Simulation summary

Calculations on ScTiN₂ (P4/mmm) with DFT-PBE yield a cell volume V (12 atoms) of 125.8 Å³ and a volume per atom of 10.48 Å³. With DFT-PBEsol, we obtain for NH4LiCl2 (Pna21) a cell volume V (Z = 4) of 485.4 Å³. With DFT (LDA), we obtain for PtGe₂ (Pnnm) a cell volume V of 103.6 Å³ and a number of atoms in the cell of 6. With BLYP, we obtain for rocksalt ZrC a cell volume V (Z = 4) of 108.2 Å³. With DFT-PBEsol, we obtain for Ti3BeC3 (P63/mmc) a cell volume V of 146.3 Å³ and a number of formula units Z of 2. Calculations on 2H-NbSe₂ with DFT (LDA) yield a cell volume V (Z = 2) of 126.0 Å³. Calculations on FeAl (Pm-3m) with EAM (force field) yield a cell volume V (2 atoms) of 26.91 Å³. Calculations on Ba₂CaPbTe₄ (P2/m) with optPBE-vdW yield a cell volume V of 313.4 Å³, a number of formula units Z of 1 and a volume per atom of 39.18 Å³. Calculations on CaMg₂Al (Cmcm) with DFT-r2SCAN yield a cell volume V (16 atoms) of 403.4 Å³. With r2SCAN+U, we obtain for Li3V2Si2O10 (Cm) a cell volume V (Z = 2) of 359.0 Å³. With r2SCAN+U, we obtain for Li₅Ni₃Mn₂O₁₀ (P-1) a cell volume V of 171.4 Å³ and a number of formula units Z of 1. With DFT-PBEsol, we obtain for Pt₂Ag (P-3m1) a cell volume V of 46.21 Å³ and a number of formula units Z of 1. With DFT-r2SCAN, we obtain for Rb2Li2ThO4 (C2/m) a cell volume V of 290.3 Å³ and a number of atoms in the cell of 18. Calculations on Hf₂CN (C2/m) with DFT-r2SCAN yield a cell volume V of 191.5 Å³ and a number of formula units Z of 4. Calculations on CsRbSeF₆ (P3m1) with PET-MAD-S 1.6 (machine-learned potential) yield a cell volume V of 158.2 Å³ and a number of formula units Z of 1. Calculations on SmTl (Cmcm) with DFT-PBE yield a cell volume V (8 atoms) of 244.2 Å³. Calculations on BiCl3 (R-3) with HSE06+D3 yield a cell volume V (hexagonal axes, 24 atoms) of 727.0 Å³. With DFT-PBE, we obtain for CoAgAl2 (P4/mmm) a cell volume V of 56.80 Å³ and a number of formula units Z of 1. Calculations on TaVO₅ (I4mm) with DFT-PBEsol yield a cell volume V (14 atoms) of 237.7 Å³. With PET-OMAD-S (machine-learned potential), we obtain for SnO2 (Fddd) a cell volume V (Z = 8) of 329.4 Å³. Calculations on Cr2TiO7 (C2) with r2SCAN+U yield a cell volume V (Z = 2) of 278.4 Å³. Calculations on BaPt₄Cd (F-43m) with DFT-r2SCAN yield a cell volume V (24 atoms) of 469.9 Å³. Calculations on MnPt₂AsF₃ (P-1) with r2SCAN+rVV10 yield a cell volume V (56 atoms) of 895.4 Å³. Calculations on Sc₅In₄Ge (P4/mmm) with DFT-r2SCAN yield a cell volume V (Z = 1) of 216.5 Å³. With DFT-r2SCAN, we obtain for Ti₂FeCoSi (Cm) a cell volume V (Z = 10) of 651.5 Å³. Calculations on FePt₄Ga₂ (Ibam) with DFT-r2SCAN yield a cell volume V of 419.2 Å³ and a number of formula units Z of 4. With r2SCAN+rVV10, we obtain for SrSb₂ (C2/m) a cell volume V (Z = 4) of 405.7 Å³. With DFT-r2SCAN, we obtain for BaSc₄Au₃Sb (P4/nmm) a cell volume V (Z = 2) of 436.9 Å³. Calculations on alpha-Pt₂Si with r2SCAN+D3 yield a cell volume V (6 atoms) of 91.38 Å³. With DFT-r2SCAN, we obtain for Be₂Zn₅Se₂Te₅ (R3m) a cell volume V (hexagonal axes, Z = 3) of 1061 Å³ and a volume per atom of 25.27 Å³. With DFT-r2SCAN, we obtain for orthorhombic NaTaO3 (Pnma) a cell volume V of 234.6 Å³ and a number of atoms in the cell of 20. With DFT-HSE06, we obtain for CsRb₂InBr₄ (P2/m) a cell volume V (8 atoms) of 344.4 Å³.